DFT results

## Hf2V3Cu in R-3m
DFT (PBEsol) results
conventional cell volume (hexagonal axes, 18 atoms): 279.1 Å³

## tetradymite-type Sb2SeTe2
PET-MAD-S 1.6+D3(BJ) (machine-learned potential) results
cell volume V (hexagonal axes): 466.3 Å³
number of atoms in the cell: 15
volume per atom: 31.09 Å³

## δ-GaSe in P63mc
r2SCAN+D4 results
volume of the conventional unit cell (16 atoms): 394.7 Å³

## Cl3CrTl in Pnma, No. 62
r2SCAN+rVV10 results
unit-cell volume (20 atoms): 481.6 Å³
volume per atom: 24.08 Å³

## rock salt NY
DFT (r2SCAN) results
volume of the conventional unit cell (Z = 4): 117.4 Å³

## CoGeNiSi in Pmm2, No. 25
DFT (r2SCAN) results
conventional cell volume (4 atoms): 47.54 Å³

## C6H11NO5 in P1
DFT (LDA) results
cell volume V: 171.7 Å³
number of formula units Z: 1

## Ag2Cu9Ni3Zn in Cm, No. 8
DFT (PBEsol) results
unit-cell volume: 360.0 Å³
number of atoms in the cell: 30

## Al3PtRh2 in P4/mmm, No. 123
optB88-vdW results
volume of the unit cell (Z = 1): 85.25 Å³

## CuGaOSe in P21/c, No. 14
DFT (r2SCAN) results
unit cell volume: 281.1 Å³
number of atoms in the cell: 16
volume per atom: 17.57 Å³

## AuCs in Pm-3m, No. 221
RPBE+D3 results
unit-cell volume: 92.88 Å³
number of formula units Z: 1

## NbO4Y in P2/c, No. 13
DFT (PBEsol) results
unit cell volume: 144.2 Å³
number of formula units Z: 2
volume per atom: 12.01 Å³